Calculated properties

| Formula | Space group | Case | Functional | Result | measured |
|---|---|---|---|---|---|
| PSc6Se3Si2 | C2/m | - | DFT-r2SCAN | R at λ = 450 nm 35 %; R at λ = 550 nm 39 %; R at λ = 633 nm 43 %; R at λ = 650 nm 44 % | - |
| TeZn | Pnma | at 0.5 gigapascals | DFT-HSE06 | calculated direct gap E_g,dir 2.395 eV | TeZn (F-43m) at ambient pressure: band gap 2.26 eV (bulk) |
| Mg2Y2Zn15 | R-3m | - | DFT-r2SCAN | main component V_zz of the EFG tensor at Mg -0.05 ×10²¹ V/m²; asymmetry parameter of the electric field gradient at Mg 0.00; Mg quadrupolar coupling magnitude 0.219 MHz; Mg NQR frequency ν_NQR (highest line) 0.066 MHz | - |
| AlS3Sr2 | Cm | - | DFT-r2SCAN | density ρ 3.05 g/cm^3; decomposition energy (negative if stable) 123 meV per atom; E_coh 4.58 eV per atom | - |